## AgCa2SrN (#123)
r2SCAN+rVV10 results
λ_dip (reflectance): 690 nm
R_min at the reflectivity dip: 15 %

## CaUO4 (R-3m)
DFT (r2SCAN) results
E_form: -3.6 eV atom⁻¹
experimental value: formation enthalpy -2002.3 kJ/mol (298.15 K, solution calorimetry)

## Al3GaAu2Ca2 (#8)
DFT (r2SCAN) results
NN Au–Al separation: 2.61 Å
NN Ga–Al separation: 2.71 Å
NN Ca–Au separation: 2.95 Å

## RhCoCr4 (#216)
AM05 results
DOS near E_F (about ±0.2 eV): 0.869 states/eV per atom

## ZnMgSe2 (#26)
r2SCAN+rVV10 and r2SCAN results
main Raman peak position: 57 1/cm
percent of the area under the Raman spectrum due to the strongest band: 22
scattering efficiency of the strongest Raman-active phonon: 18 ×10⁻⁹ per cm per sr
total Raman scattering efficiency: 80 ×10⁻⁹ per cm per sr
⟨ε_∞⟩: 5.16

## C6H5BrN2 (#14)
hybrid DFT (HSE06) results
calculated bandgap energy: 2.7 eV

## Y2RuRh (P4/mmm)
DFT (r2SCAN) results
ρλ figure of merit along the worst transport axis: 12.4 ×10⁻¹⁶ Ω m²

## Li3GaSiO5 (Pna21)
DFT (r2SCAN) results
Bader volume averaged over Li sites: 3.0 Å^3
Bader volume averaged over Ga sites: 8.5 Å^3
Bader volume averaged over Si sites: 2.8 Å^3
Bader volume averaged over O sites: 16.2 Å^3

## La3O4Br (Cmcm), at 300 K
DFT (r2SCAN) results
Λ_median of heat-carrying phonons: 11 nm
κ-weighted median phonon speed: 2.0 km s⁻¹
median relaxation time of heat-carrying phonons: 6.5 ps

## Ca6SiGeO2 (#44)
SevenNet-0 (machine-learned potential) results
E_form: -1.5 eV atom⁻¹

## Ca2Na5N (#166)
r2SCAN+rVV10 results
bulk elastic modulus: 16 GPa

## L12 Pt3Y(100), half a layer of Pt termination above YPt
DFT (r2SCAN) results
workfunction: 4.7 eV

## Sn3Rh9Y3Si2 (#189)
DFT (r2SCAN) results
real dielectric function ε_1(633 nm): 0.78
imaginary part of the dielectric constant at a wavelength of 633 nm: 20

## AlC3NH8Cl2 (#2)
r2SCAN+rVV10 shifted to the HSE06 gap results
photon energy at which the direct absorption coefficient reaches 1 μm⁻¹: 7.33 eV
calculated offset of the absorption onset above the band gap: 0.33 eV
photon energy at which the direct absorption coefficient reaches 10 μm⁻¹: 7.90 eV
direct absorption coefficient at 589 nm: 0.00 per μm
limiting efficiency of a 0.5-micrometre-thick solar cell based on the direct absorption spectrum: 0.0 %

## GdZnSbO (P4/nmm)
DFT (r2SCAN) results
maximum local magnetic moment: 6.86 μB
volume magnetization μ_0M: 0.00 T
energy advantage of parallel spin alignment over the best alternative arrangement: -6 meV per magnetic atom

## Ga3Fe3Mn2 (#47)
r2SCAN+DMFT at 600 K with a fixed double counting, paramagnetic, with an assumed rate for phonons results
ρ_DMFT(600 K): 155 micro-ohm cm
Seebeck coefficient S at T = 600 K from dynamical mean-field theory: -0.3 uV/K

## BaRuNi3O8 (R-3m)
DFT-PBEsol results
remark: doubtful
mean atomic volume: 14 Å^3/atom

## Au4Pd5Ni (#123)
DFT (r2SCAN) results
net spin moment: 0.0 Bohr magnetons per atom

## MnPd6In3 (P21/m)
DFT (r2SCAN) results
ρλ figure of merit along the worst transport axis: 27.2 ×10⁻¹⁶ Ω m²

## SnAg12Te7 (#148), 119Sn Mössbauer resonance
r2SCAN+rVV10 results
Sn isomer shift δ (vs. CaSnO3 or SnO2): 3.41 mm/s
quadrupole splitting (QS) at the Sn site: 0.03 mm/s
tin electric field gradient (V_zz): -0.37 ×10²¹ V/m²
Sn quadrupolar asymmetry parameter η_Q: 0.00

## NbTaHf2Ge2(100) (#71), 3.8 Å thick layer
r2SCAN+SOC results
remark: doubtful: it includes the strain energy of another functional's geometry
E_surf: 2.4 J/m^2

## La3Mg11 (Immm)
DFT (r2SCAN) results
Fermi-level density of states: 0.62 per eV per atom

## ScY2N3 (#164), Sc self-interstitial
hybrid DFT (HSE06) results
remark: further charges may be stable
triple donor level (3+/2+) above E_v: 0.99 eV
triple donor level (3+/2+) below E_c: 0.00 eV
double donor level (2+/+) above E_v: 0.99 eV
double donor level (2+/+) below E_c: 0.00 eV
donor level (+/0) above E_v: 0.99 eV
donor level (+/0) below E_c: 0.00 eV

## Mo4Hf3 (#139)
PET-MAD-S 1.6 (machine-learned potential) results
C44: 53.19 GPa
Poisson's ratio from the Hill-averaged bulk and shear moduli: 0.325
longitudinal sound velocity v_l (polycrystalline): 4.302 km s⁻¹
polycrystalline transverse sound velocity: 2.191 km s⁻¹
Θ_D (elastic): 279.6 K